Computed values

* monoclinic ordered In0.75Al0.25P0.75Sb0.25 (Pm, monoclinic): PET-OMAD-S (machine-learned potential) compression modulus 60 GPa
* Y2GaTe (Cmcm): r2SCAN+rVV10 compression modulus 69 GPa
* hexagonal BaCdOSe (P6_3mc, hexagonal): DFT-LDA compression modulus 57 GPa
* Bi4Te3 (R-3m): r2SCAN+rVV10 compression modulus 33 GPa
* Rb2PdF2Cl2 (Pmm2): PET-MAD-S 1.6 (machine-learned potential) compression modulus 20 GPa
* monoclinic CoNi3Si4 (P2_1/m, monoclinic): r²SCAN compression modulus 190 GPa
* CrP2 (P-6m2): vdW-DF compression modulus 118 GPa
* rhombohedral AsScSeTe2 (R-3m, rhombohedral): rVV10 compression modulus 35 GPa
* tetragonal LiCdBN2 (I-4m2, tetragonal): HSE compression modulus 83 GPa
* triclinic C7H8N2O4S (P-1, triclinic): r2SCAN+rVV10 compression modulus 15 GPa
* Sc3Ag2In (P4/mmm): r²SCAN compression modulus 84 GPa
* rock-salt AgCl (Fm-3m, cubic): optB88-vdW compression modulus 49 GPa [measured: bulk modulus = 42 GPa (300 K, isothermal, from elastic constants)]